DFT results

AlGa3O6 [R3]; GFN1-xTB (tight binding); volume of the unit cell (hexagonal axes) 309.9 Å³; number of atoms in the cell 30
Al [Fm-3m]; DFT-r2SCAN; volume of the unit cell 63.71 Å³; number of atoms in the cell 4
dolomite-type barium titanium borate [R-3, rhombohedral]; DFT-r2SCAN; volume of the unit cell (hexagonal axes) 361.2 Å³; number of atoms in the cell 30; volume per atom 12.04 Å³
rubidium thallium cerium selenide Rb3TlCe3Se8 [R-3m, rhombohedral]; r2SCAN+rVV10; volume of the unit cell (hexagonal axes, 45 atoms) 1504 Å³
Co-Cu-Ga compound CoCu3Ga6 [P3m1, trigonal]; DFT-r2SCAN; volume of the unit cell 143.5 Å³; number of formula units Z 1; volume per atom 14.35 Å³
copper diselenide [Pa-3, cubic]; MACE-MPA-0 (machine-learned potential); volume of the unit cell 236.0 Å³; number of formula units Z 4; volume per atom 19.67 Å³
Ca-Mg-Zn-Ga compound Ca2MgZn3Ga4 [P-4m2, tetragonal]; DFT-r2SCAN; volume of the unit cell 195.9 Å³; number of formula units Z 1
eta-carbide-type Zn3Ti3O; DFT-r2SCAN; volume of the unit cell 1481 Å³; number of formula units Z 16; volume per atom 13.22 Å³
hafnium tantalum nitride HfTa2N [Cmc2_1, orthorhombic]; DFT-r2SCAN; volume of the unit cell (16 atoms) 246.8 Å³; volume per atom 15.42 Å³
lead ytterbium aluminum fluoride PbYb2AlF9 [P-1, triclinic]; DFT-r2SCAN; volume of the unit cell 369.5 Å³; number of formula units Z 2
uranium borocarbide [Cmcm, orthorhombic]; TM; volume of the unit cell 137.9 Å³; number of formula units Z 4
yttrium niobium nitride Y2NbN3 [Immm, orthorhombic]; DFT-r2SCAN; volume of the unit cell (12 atoms) 155.6 Å³; volume per atom 12.97 Å³